DFT results

r2SCAN+rVV10 predicts that rhombohedral Y8GeBi3Te4 [R-3m, #166] has a PDOS(E_F) of tellurium 5p orbitals per eV per atom of Te of 0.074. evGW0 predicts that ZnAlBiTe [R3m] has a theoretical bandgap energy of 1.31 eV. HSE06 gives cubic Cs2NaCmCl6 [Fm-3m, #225] a theoretical smallest direct gap of 6.23 eV and a theoretical fundamental gap including spin–orbit effects of 5.71 eV. r2SCAN gives hexagonal Zn2La [P63/mmc, #194] a mean Bader charge on lanthanum atoms of 1.13 e and a mean Bader charge on zinc atoms of -0.56 e. HSE06 gives a complex of a nitrogen-for-oxygen substitution and a tungsten-for-indium substitution in monoclinic InGaZnO4 (indium gallium zinc oxide) [P2/m, #10] (alloy in an ordered configuration) (remark: N_O–W_In(+5) is lower with its parts further apart; the host may rearrange around N_O–W_In(+5); N_O–W_In(+5) may not be converged; the host may rearrange around N_O(+2); W_In(+3) may not be converged) a binding energy for (N_O-W_In)⁺⁵ formed from N_O⁺² + W_In⁺³ (positive means attraction) of -0.67 eV. r2SCAN predicts that cubic Ni4TiSc [F-43m, #216] has a mean Bader charge on scandium atoms of 1.52 e, a mean Bader charge on titanium atoms of 1.33 e and a mean Bader charge on nickel atoms of -0.71 e. HSE06 gives monoclinic AuYTe2 [Cm, #8] a theoretical smallest direct gap of 0.84 eV, a theoretical fundamental gap including spin–orbit effects of 0.46 eV and a theoretical minimum direct band gap with spin-orbit coupling of 0.69 eV. PET-OMat-S (machine-learned potential) predicts that tetragonal InZn2Rh3 [P4/mmm, #123] has a C44 of 84.44 GPa, a polycrystalline Poisson's ratio ν (Hill average) of 0.308, a longitudinal sound velocity v_l (polycrystalline) of 4.932 km s⁻¹, an aggregate shear-wave velocity V_S of 2.599 km s⁻¹ and a Debye temperature derived from elastic moduli of 352.1 K. PBEsol+U predicts that monoclinic NiGdO2 [C2/m, #12] has a highest longitudinal-optic (LO) polar mode frequency of 695 cm⁻¹. r2SCAN predicts that Y6WSe12 [R-3] has a formation energy from the elements of -1.68 eV atom⁻¹. HSE06 predicts that rhombohedral Cm6WO12 [R-3, #148] has a theoretical smallest direct gap of 3.45 eV and a theoretical fundamental gap including spin–orbit effects of 2.87 eV. HSE06 predicts that orthorhombic PuNa2O4 [Pbam, #55] has a theoretical bandgap energy of 2.54 eV.